Calculations on Ti₄AuInN₂ in P6̄m2 with r2SCAN yield a Re(ε) at 633 nm of 0.41 and an imaginary relative permittivity (2nk) at 633 nm of 20.
Calculations on CdAlAsSe in Pca2₁ (carriers: holes) with HSE06 yield a hole density-of-states effective mass (HSE06) of 0.59 m_0, an assured hole DOS mass mdh calculated with the HSE06 hybrid functional of 0.59 m_0, a hole Fermi surface complexity factor (HSE06) of 0.8 and an assured Nv*K* for holes (HSE06) of 0.8.
With r2SCAN, we obtain for Y2Mn3Al in R-3m a stiffness coefficient c11 of 133 GPa, a stiffness coefficient c12 of 29.2 GPa, a stiffness coefficient c13 of 28.6 GPa, a stiffness coefficient c33 of 135 GPa, a stiffness coefficient c44 of 45.4 GPa and a stiffness coefficient c14 of 5.4 GPa.
With r2SCAN, we obtain for EuCu₂SiS₄ in I4̄2m a shortest Si–S distance of 2.12 Å, a shortest Cu–S distance of 2.37 Å and a shortest Eu–S distance of 2.93 Å.
With HSE06, we obtain for a Hᵢ center in La₂GeI₂ in R3̄m (remark: further charges may be stable) a (-/+) level relative to the valence band maximum of 0.63 eV and a (-/+) level's depth below the conduction band minimum of 0.07 eV.
Calculations on La₂CuZn₄Si₃ in P4̄m2 with r2SCAN yield a ratio of absorption cross-section to particle volume for a small sphere suspended in water at wavelengths of 400 to 700 nm of 12 μm²/μm³ and a ratio of absorption cross-section to particle volume for a small sphere suspended in water at wavelengths of 700 to 1350 nm of 4.5 μm²/μm³.
Calculations on MoPt₁₂Ga₃ in P4/mmm with r2SCAN yield a Mo-projected spin moment magnitude from a calculation with spin-orbit coupling of 0.52 Bohr magnetons and a total spin moment (SOC included) of 0.56 μB per formula unit.
Calculations on Ti₃HfC₂N₂ in Cmmm (same cell size and shape as Ti₃NbC₂N₂) with r2SCAN yield a D(E) averaged from about 0.2 eV below to about 0.2 eV above EF of 0.303 states/eV per atom.
With r2SCAN+rVV10, we obtain for S₈₀As₁₂Ge₈ glass (remark: a learned potential made the glass; its conductivities tend to be high) a minimum thermal conductivity κ_min at room temperature from the Cahill model of 0.31 W/mK, a Cahill–Pohl κ_min(T → ∞) of 0.31 W/mK, a longitudinal wave velocity of 2.47 km s⁻¹ and a transverse speed of sound of 1.29 km s⁻¹.
With r2SCAN, we obtain for Cs2PdF3Cl in Amm2 an atomic volume of 26.1 Å3/atom.
Calculations on CsV₃O₆(SeO₃)₂ in P6₃ (at 600 kelvin) with r2SCAN yield a κL along a in a single 100 nm grain of 1.4 W/mK, a κL along b in a single 100 nm grain of 1.4 W/mK and a lattice contribution to the thermal conductivity along c within one grain of size 100 nm of 0.66 W/mK.
Calculations on ScHfRu₂ in Fm3̄m with r2SCAN yield an electronic density of states at the Fermi level N(EF) of 0.43 per eV per atom.